| formula | symmetry | theory | effective electron mass at 5° to the c direction [m_0] | me* (5° from a*) [m_0] | electron effective mass me* along the b direction [m_0] |
|---|---|---|---|---|---|
| CoFeBr6 | C2/m | r2SCAN+U+rVV10 | 1.2 | 5.0 | 6.1 |